DFT (PBE) gives Ir4BaB4 [P42/n] a unit-cell volume (18 atoms) of 244.6 Å³ and a volume per atom of 13.59 Å³. SCAN+rVV10 gives Al2RhPd3Ta2 [I4mm] a volume of the unit cell (16 atoms) of 232.2 Å³. vdW-DF-cx predicts that Fe3VSe4 [P-43m] has a unit cell volume (8 atoms) of 161.9 Å³. SevenNet-0+D3(BJ) (machine-learned potential) gives SnTiSr2O6 [P4/mmm] a cell volume (Z = 1) of 128.3 Å³. PET-OMat-S (machine-learned potential) predicts that tetrairon nitride (Fe4N) [Pm-3m] has a conventional cell volume (Z = 1) of 54.10 Å³. r2SCAN meta-GGA gives InCo7N2 [Fm-3m] a cell volume V of 427.2 Å³ and a number of formula units Z of 4. r2SCAN meta-GGA predicts that ThSi2-type yttrium disilicide has a conventional cell volume of 229.9 Å³, a number of formula units Z of 4 and a volume per atom of 19.16 Å³. r2SCAN meta-GGA gives In2Ni [Fm-3m] a cell volume of 234.3 Å³ and a number of atoms in the cell of 12.